DFT results

Formula & Space group & System & Theory & Remark & 600 K Seebeck coefficient when doped to 1e+18 carriers per cubic centimeter [μV/K] & 600 K Seebeck coefficient when doped to 1e+19 carriers per cubic centimeter [μV/K] & 600 K Seebeck coefficient when doped to 1e+20 carriers per cubic centimeter [μV/K] & 600 K Seebeck coefficient when doped to 1e+21 carriers per cubic centimeter [μV/K] \\
\hline
K2Pt(CN)6 & P-31m & electrons & r2SCAN with spin–orbit coupling & The electrons are so heavy that they may hop rather than move in bands, which the calculation assumes & -790 & -591 & -392 & -189 \\
Au$_2$S (gold sulfide) & #224 & p-type carriers & HSE06 with spin–orbit coupling & - & 529 & 335 & 169 & 86 \\